RPBE gives the (010) facet of Co2SnAs (P21/c, monoclinic) (remark: on (010), nearest to Co) a RPBE energy barrier for dissociative chemisorption of H2(g) of 0.198 eV.
r2SCAN gives Mn5Co6Ge (Immm) a largest atomic magnetic moment of 3.09 μ_B, a μ_0M_s of 1.78 T, an abs((N_↑ − N_↓)/(N_↑ + N_↓)) at EF of 99 % and a min(E_non-FM) − EFM of 50 meV per magnetic atom.
r²SCAN shifted to the HSE06 gap + SOC predicts that BiInS2 (P3m1, trigonal) has a n(0) of 3.56, an ε∞ of 12.7, a real refractive index (589 nm) of 4.39, an optical birefringence (λ → ∞) of 0.019, a Δn at 589 nm of 0.113 and a direct absorption onset at α = 1 μm⁻¹ of 1.07 eV.
r²SCAN+U+rVV10 predicts that K2AgVCl6 (I4/m, tetragonal) has a cell volume per atom of 24.6 A^3/atom.
HSEsol+SOC predicts that Ni3CuAl2 (P4/mmm, tetragonal) has a calculated energy band gap of 0.00 eV.
r²SCAN+rVV10 predicts that P63/mmc AuSn(10-11) on R-3m Y2C(0001) has a work of separation per unit area of 2.72 J m-2, a shortest interatomic distance across the interface of 2.84 Å and a work function of AuSn minus that of Y2C of 0.61 eV.
r2SCAN gives BaSrMg2 (Cm, monoclinic) a maximum ρλ over the transport axes of 27.6 ×10⁻¹⁶ Ω m².
r2SCAN gives NiPt3 (Pnma, orthorhombic) a cell volume per atom of 14.4 A^3/atom.
PBEsol predicts that Sc3TaCo4 (P4/mmm, tetragonal) (+1% biaxial strain in the (001) plane) has a cell volume per atom of 14.6 A^3/atom.
band alignment in G0W0 (on r²SCAN's bands) predicts that the (10-1) facet of Sr3GeSi2O9 (C2/c, monoclinic) has a G0W0 ionization potential of the most stable surface of 9.15 eV and a G0W0 electron affinity of the most stable surface of 1.80 eV.
r²SCAN+rVV10 gives Y4GeAsTe2 (P2/m, monoclinic) an occupied Te 5p band center relative to the Fermi level of -4.01 eV.
r²SCAN+rVV10 predicts that C13H14N2O2 (P-1, triclinic) has an energy separation between the two highest valence bands of 0.07 eV.
r²SCAN+U gives ZnFeP2O7 (P-1, triclinic) a magnetic moment per atom of 0.00 μB per atom.
r2SCAN predicts that Ba4Au3Sn31 (R3m, rhombohedral) has an E_f of -0.21 eV atom⁻¹.
r²SCAN+rVV10 predicts that BiAuMo2O8 (C2/m, monoclinic) has a conduction-band effective mass of 2.82 m_0.
r2SCAN predicts that Fr2SrNb2O7 (C2/m, monoclinic) has a 4d orbital population per Nb atom (occupied states) of 2.6, an occupied Nb 4d band center relative to the valence band maximum of -3.55 eV, a 2p orbital population per O atom (occupied states) of 5.0 and an occupied O 2p band center relative to the valence band maximum of -2.12 eV.